First-principles data

[r2SCAN shifted to the HSE06 gap] Na3Mn2US6 (C2/m): refractive index at long wavelengths = 2.43, electronic permittivity = 5.93, refractive index at 589 nm = 2.81, birefringence at long wavelengths = 0.273, birefringence at 589 nm = 0.561, onset of direct absorption at 1 per μm = 2.28 eV
[r2SCAN+U shifted to the HSE06 gap] Sr4Fe3ReO12 (Im-3m, No. 229): refractive index at long wavelengths = 2.39, electronic permittivity = 5.73, refractive index at 589 nm = 2.56, onset of direct absorption at 1 per μm = 1.57 eV, computed onset above band gap = 0.11 eV, onset of direct absorption at 10 per μm = 2.93 eV